Simulation summary

formula & symmetry & functional & average Zr-site bond length (3 nearest neighbors) [Å] \\
\hline
monoclinic ZrVC (zirconium vanadium carbide) & P2_1/m, no. 11 & r2SCAN meta-GGA & 2.291 \\